First-principles data

r²SCAN+rVV10 predicts that melt-quenched amorphous TaAlHfOx (Ta:Al:Hf = 59:22:19) (remark: a learned potential made the glass) has a density of 7.227 g/cm³, a Young's modulus of 108.178 GPa, a mean coordination of the cations of 5.578, a mean bond length of 1.964 Å and a formation energy of -3.173 eV/atom.
r²SCAN gives Ni₂PdPt₂ [C2/m] a resistivity times mean free path along worst axis of 10.4 ×10⁻¹⁶ Ω m² and a spin polarisation of current of 17 %.
GGA-PBEsol gives H₂Ta [Fm-3m] a volume of 7.6 Å³/atom.
HSE predicts that F₆SrTe [C2/m] has a calculated smallest direct gap of 5.671 eV.